Task: estimate the hybrid DFT (HSE06) result for a carbon atom occupying a selenium lattice site in stannite-type Cu₂CdSnSe₄ (1 in 16) (remark: doubtful: it includes the strain energy of another functional's geometry).
Answer: substitutional energy 5.52 eV